DFT results

crystal; space group; system; functional; result
TlNiAlF6; P312; +3.6% biaxial strain in the (0001) plane, other dimensions held; RS-DDH; magnetization M 0.22 μ_B/atom
In2Mg2Se5; P-3m1, No. 164; vanadium replacing Mg; HSE06; "(+/0) thermodynamic transition level above the valence band edge 0.96 eV; (+/0) thermodynamic transition level below the conduction band edge 0.48 eV"
Co3Yb2O8; C2, No. 5; -; r2SCAN+U; "hole mass 21° off [10−1] 3.4 m0; hole mass 21° off [101] 5.6 m0; b-axis hole effective mass 28 m0"
Cu3PdCa2Sb4; P-4m2, No. 115; -; r²SCAN; average interband ε₂ between 800 and 2500 nm 29
ordered Hg0.5Zn0.5S; Pmc21, No. 26; -; r²SCAN; CBM effective mass 0.13 m0
Bi3Eu2; Immm, No. 71; -; r²SCAN; min. optical phonon freq. at Γ (imag. as negative) 37.07 cm⁻¹
ordered Ba0.5Ca0.5ZnGa; P-3m1, No. 164; -; r²SCAN; DOS within ~0.4 eV of EF 0.448 states/eV per atom
Ga3U; Pm-3m, No. 221; -; r²SCAN; "U 6d partial density of states at the Fermi level per eV per U atom 0.39; U 5f partial density of states at the Fermi level per eV per U atom 0.67; Ga 4s partial density of states at the Fermi level per eV per Ga atom 0.019; Ga 4p partial density of states at the Fermi level per eV per Ga atom 0.16"
ZnNiO5As; Pnma, No. 62; -; r2SCAN+U shifted to the HSE06 gap; "long-wavelength refractive index 2.12; electronic contribution to the dielectric constant 4.48; refractive index at 589 nm 2.37; long-wavelength birefringence 0.273; birefringence value (Δn) at λ = 589 nm 0.431; direct absorption onset at α = 1 μm⁻¹ 2.32 eV"
CuInSnSe4; I-4; -; r2SCAN+rVV10; "Se c-axis RMS displacement at 298 K 0.119 angstrom; root mean square atomic displacement (Se, ⊥ c, 298 K) 0.115 angstrom"
CeB2O4Cl; P-1, No. 2; -; r2SCAN+U; "avg. Bader charge (Ce) 2.26 e; avg. Bader charge (B) 2.43 e; avg. Bader charge (O) -1.59 e; avg. Bader charge (Cl) -0.75 e"
ScSbO4; I41md, No. 109; -; r2SCAN+rVV10; "G-modulus 95 GPa; modulus of elasticity in tension 245 GPa"
Bi2SrO4(100) slab; C2/m, No. 12; -; r2SCAN+rVV10; E_surf 0.18 J m⁻²
ZrFe2O5; Cmcm, No. 63; -; HSE06; theoretical smallest direct band-gap energy Eg,dir 3.71 eV
β-cadmium diphosphide; -; -; r²SCAN; bulk elastic modulus 62 GPa
ordered W0.375Mo0.625; Amm2, No. 38; -; r²SCAN; "W 5d partial density of states at the Fermi level per eV per W atom 0.33; Mo 4d partial density of states at the Fermi level per eV per Mo atom 0.42"